With r2SCAN, we obtain for Br1 I1 O1 Sr2 in Ima2, no. 46 a largest Br–ligand distance in the first coordination shell of 3.190 Å.